Computed values

Formula & Symmetry & Method & Result \\
\hline
TiIn$_2$ & P4/mmm & r2SCAN meta-GGA & unit-cell volume (Z = 1) 65.55 Å³ \\
NbRu$_2$Al & Fm-3m & GGA-PBEsol & unit-cell volume 229.8 Å³; number of atoms in the cell 16 \\
Sr$_3$Ta$_2$VO$_9$ & P-3m1 & r2SCAN+U & unit-cell volume 193.7 Å³; number of atoms in the cell 15 \\
Ge2SbAsTe5 & P3m1 & DFT-LDA & unit-cell volume (9 atoms) 241.9 Å³; volume per atom 26.88 Å³ \\
Ti$_8$C$_2$N$_5$ & P4$_1$2$_1$2 & r2SCAN meta-GGA & unit-cell volume 619.8 Å³; number of atoms in the cell 60; volume per atom 10.33 Å³ \\
cubic Laves phase HoPt$_2$ & - & r2SCAN meta-GGA & unit-cell volume (24 atoms) 441.4 Å³ \\
cubic ZrAl$_3$ & - & revTPSS & unit-cell volume (Z = 1) 67.75 Å³; volume per atom 16.94 Å³ \\
AsSe$_2$S & P1 & vdW-DF-cx & unit-cell volume 208.8 Å³; number of atoms in the cell 8 \\
C$_7$H$_9$NO$_6$S & P-1 & SevenNet-l3i5+D3(BJ) (machine-learned potential) & unit-cell volume 435.7 Å³; number of formula units Z 2; volume per atom 9.077 Å³ \\
CdGaAsS & R3m & GGA-PBEsol & unit-cell volume (hexagonal axes, 12 atoms) 282.8 Å³ \\
Rb2LiInF6 & Fm-3m & PET-OMAD-S (machine-learned potential) & unit-cell volume (40 atoms) 590.8 Å³ \\
Mg$_4$Sb$_2$O$_9$ & P-3c1 & r2SCAN meta-GGA & unit-cell volume 323.1 Å³; number of formula units Z 2 \\
V$_2$NbTa$_2$C$_5$ & I4/mmm & GGA-PBEsol & unit-cell volume (20 atoms) 204.0 Å³; volume per atom 10.20 Å³ \\
PbBi$_2$ZrO$_6$ & Pmm2 & SevenNet-0 (machine-learned potential) & unit-cell volume (10 atoms) 181.0 Å³; volume per atom 18.10 Å³ \\
YPt2Ge2 & P4/nmm & CHGNet 0.3.0 (machine-learned potential) & unit-cell volume 188.7 Å³; number of atoms in the cell 10 \\
AlGa$_4$AsSb$_4$ & Cm & PET-OMAD-S (machine-learned potential) & unit-cell volume 547.8 Å³; number of formula units Z 2; volume per atom 27.39 Å³ \\
NaTlFe$_2$O$_6$ & P2$_1$/m & r2SCAN+U & unit-cell volume (Z = 2) 212.6 Å³; volume per atom 10.63 Å³ \\
CaCo & R-3m & r2SCAN+rVV10 & unit-cell volume (hexagonal axes, Z = 6) 297.4 Å³ \\
ZrCuHg$_2$ & F-43m & GGA-PBE & unit-cell volume (Z = 4) 307.6 Å³ \\
MgPbBi$_2$ & P4/mmm & GGA-PBEsol & unit-cell volume (Z = 1) 113.1 Å³ \\
Nb$_3$NiB$_4$ & Pmmm & GGA-PBE & unit-cell volume (Z = 1) 84.64 Å³ \\
CuGaO$_2$ & P3m1 & DFT-LDA & unit-cell volume (4 atoms) 46.20 Å³ \\
ReTc$_2$C & P-6m2 & r2SCAN meta-GGA & unit-cell volume (Z = 1) 48.56 Å³; volume per atom 12.14 Å³ \\
RbMgTiF$_6$ & Imma & r2SCAN+U & unit-cell volume 554.0 Å³; number of formula units Z 4 \\